monoclinic Pb$_2$CdO$_2$Cl$_2$ (C2/m), valence-band holes by HSE06+SOC -> maximum S²σ/τ at 300 K for abs(S) ≥ 100 μV/K 6.9 ×10¹⁰ W/(m K² s)
PbCrReO6 (P312) by hybrid DFT (HSE06) -> theoretical E$_g$ 1.8 eV
HfTa4C3N (Cm), +1% uniaxial strain along [100], other dimensions held by DFT-PBEsol -> density of states N(E) averaged over approximately E$_F$ ± 0.2 eV 0.430 states/eV per atom, ΔE vs. the undeformed cell 1.763 meV per atom, σ (uniaxial, tension positive) 4.726 GPa
Si(100) with a cubic CsPbBr$_3$(100) overlayer by r2SCAN+rVV10 with HSE06 band edges -> ΔE$_v$ (CsPbBr$_3$ relative to Si) -0.264 eV, ΔE$_c$ (CsPbBr$_3$ relative to Si) -0.357 eV
rhombohedral Ca$_3$Y$_3$MgSe$_8$ (R$\bar{3}$m) by r2SCAN+rVV10 -> C11 111 GPa, C12 32.0 GPa, C13 39.6 GPa, C33 92.2 GPa, C44 47.1 GPa, C14 -15.2 GPa
antiperovskite Sr$_3$BiN, strontium vacancy defect by r2SCAN+rVV10 with HSE06 band edges (remark: further charges may be stable) -> no. of unpaired e⁻ (charge +1) 1, no. of unpaired e⁻ (charge -2) 0.00
VSb2 (I4/mcm) by DFT (r2SCAN) -> electric field gradient V$_{zz}$ at V -1.52 ×10²¹ V/m², EFG asymmetry parameter η at the V site 0.00, V NQCC (absolute value) 1.91 MHz, highest-frequency V NQR line 0.409 MHz, electric field gradient V$_{zz}$ at Sb 10.1 ×10²¹ V/m², EFG asymmetry parameter η at the Sb site 0.48
triclinic C$_{16}$H$_{12}$N$_2$O$_5$ (P$\bar{1}$) by r2SCAN+rVV10 shifted to the HSE06 gap -> theoretical E$_{onset}$ − E$_g$ 0.03 eV, direct absorption edge (α = 10 μm⁻¹) 3.89 eV, direct contribution to the absorption coefficient at 589 nm 0.00 per μm, theoretical maximum power conversion efficiency of a 0.5 μm thick solar cell from direct absorption 10.7 %